Calculated properties

DFT-PBEsol predicts that Hf2Ni2Au [P4/mbm] has an average DOS within approximately ±0.2 eV of the Fermi level of 0.548 states/eV per atom.